First-principles data

Compound; Method; Conventional cell volume (Z = 4) [Å³]
Th3P4-type U3Sb4; PET-OMat-S+D3(BJ) (machine-learned potential); 719.5